Simulation summary

According to DFT-PBEsol, PdCuPSeS (space group Cmc2_1, orthorhombic) (with the lattice vectors of PdCuAsSeS) has a N(E) within ~0.2 eV of E_F of 0.288 states/eV per atom. According to r2SCAN+D3(BJ), InGa3Te2Se2 (space group R3m, rhombohedral) (+0.5% equibiaxial strain in (0001)) (remark: without LO-TO splitting) has a highest Γ-point phonon frequency of 288 cm⁻¹. At the DFT-r2SCAN level, Pd2PtBi4 (space group R-3m) shows a shortest Pd–Pt bond length of 2.79 Å, a shortest Pd–Bi bond length of 2.80 Å and a shortest Pt–Bi bond length of 2.90 Å. At the HSE06 with spin–orbit coupling level, In0.8125Ga0.1875As/InAs on InAs(001) shows a band offset CBM(InAs) − CBM(In0.8125Ga0.1875As) of -0.018 eV, a band offset VBM(In0.8125Ga0.1875As) − VBM(InAs) of 0.056 eV, a calculated bandgap of In0.8125Ga0.1875As of 0.262 eV and a calculated bandgap of InAs of 0.300 eV. According to r2SCAN+rVV10, C16H10Br2F4N6O2 (space group P-1, triclinic) has a modulus of elasticity in shear of 5.3 GPa, a Young's modulus of 14.1 GPa, a Poisson coefficient of 0.34, a D_calc of 2.10 g/cm3, an incompressibility K of 13.0 GPa and a universal elastic anisotropy index of 6.1. According to r2SCAN+rVV10, SnSb (space group I4mm, tetragonal) has an E_f of -0.01 eV atom⁻¹. At the DFT-r2SCAN level, Ta3Ga2N (space group P4_132, cubic) shows a real relative permittivity (n² − k²) at 633 nm of 5.5 and an absorptive part ε_2 of the complex permittivity for 633 nm light of 22. At the r2SCAN+U level, the (110) surface of Ca2V3O8 (space group C2/m) (ending in O over O and CaV) shows a height of occupied surface states above the valence-band maximum (VBM) of 0.40 eV and a direction-averaged surface stress (tensile positive) of 0.2 N/m. According to DFT-r2SCAN, Y2CuB2 (space group Cmmm, orthorhombic) has an abs. cross section per particle volume (small sphere in water, 400–700 nm) of 19 μm²/μm³ and an abs. cross section per particle volume (small sphere in water, 700–1350 nm) of 11 μm²/μm³. At the r2SCAN+rVV10 level, the (101) facet of Cs3SmP2S8 (space group P2_1/c, monoclinic) (terminated by Cs (out of CsS), with a half layer of S, S, S (out of CsS), S (out of CsS), 2 P (out of CsP2S), CsS (out of CsP2S), Cs (out of CsS), Sm, 2 S, Cs (out of CsS), 2 S, a half layer of S, S, S (out of CsS) and 2 S beneath, from the bulk band edges) (remark: 4f levels left out) shows a valence band maximum below the vacuum level of 4.65 eV. According to r2SCAN0, In4SnSe4 (space group Pa-3, cubic) has a static dielectric constant κ of 11.5. According to DFT-HSE06, Cu3WTe4 (space group P-43m, cubic) has a largest sphere-integrated W moment magnitude of 0.66 μ_B. At the r2SCAN with spin–orbit coupling level, KMo3S3 (space group P63/m) (remark: The undoped crystal's own electrons and holes change the coefficient by 10 μV/K or more up to 10²⁰ per cm³ at 300 K, up to 10²⁰ at 600 K and up to 10²⁰ at 900 K, and the second set's often at heavier doping and lower temperature too. Those values, of which some even have their sign reversed, hang on the overlap, and on giving electrons and holes the same relaxation time. r2SCAN can close a real gap. HSE06 gives these bands no gap) shows an intrinsic σ/τ at 300 K of 63 ×10¹⁸ per Ω m s, an intrinsic σ/τ at 600 K of 75 ×10¹⁸ per Ω m s and an intrinsic σ/τ at 900 K of 77 ×10¹⁸ per Ω m s. At the DFT-HSE06 level, HgSn2Bi2 (space group I4/mmm, tetragonal) shows a calculated E_g (with SOC) of 0.00 eV. According to DFT-HSE06, WAu2Ag (space group P4/mmm) has a lowest optical phonon frequency at Γ (imaginary shown as negative) of 70.42 cm⁻¹. According to r2SCAN+rVV10, TlGaBr4 (space group P2_1/c, monoclinic) has a mean Bader basin volume V_Bader of Tl of 32.0 Å^3, a mean Bader basin volume V_Bader of Ga of 12.2 Å^3 and a mean Bader basin volume V_Bader of Br of 37.4 Å^3.